First-principles data

crystal, space group, case, method, remark, result
SrLaTeSe, R3m, -, r2SCAN+rVV10, -, position of the reflectivity dip 530 nm; reflectivity at the bottom of the spectral dip 12 %
Er2MgSe4 spinel, -, Er_i, r2SCAN+rVV10 with HSE06 band edges, further charges may be stable; 4f levels left out, charge-state transition level (2+/3+) referenced to the VBM 1.62 eV; charge-state transition level (2+/3+) under the CBM 0.56 eV; charge-state transition level (1+/2+) referenced to the VBM 2.07 eV; charge-state transition level (1+/2+) under the CBM 0.12 eV; charge-state transition level (0/1+) referenced to the VBM 2.15 eV; charge-state transition level (0/1+) under the CBM 0.03 eV